Within r2SCAN+rVV10, As4 Ca1 Gd2 Th1 [P2/m] is found to have a volume of the conventional unit cell of 208.9 Å³ and a number of atoms in the cell of 8. Within PBE+D3(BJ), Hf2 Nb1 S8 Zr1 [P-3m1] is found to have a volume of the unit cell of 249.4 Å³, a number of atoms in the cell of 12 and a volume per atom of 20.78 Å³.